DFT results

With LDA, we obtain for the (010) surface of AgGaSTe [Cc] (4.2 Å film) (remark: doubtful: it includes the strain energy of another functional's geometry) a γ_surf of 0.39 J m⁻².
Calculations on the (21-30) surface of C14 Laves phase Tc2Zr with PBEsol yield a γ_surf of 2.78 J m⁻².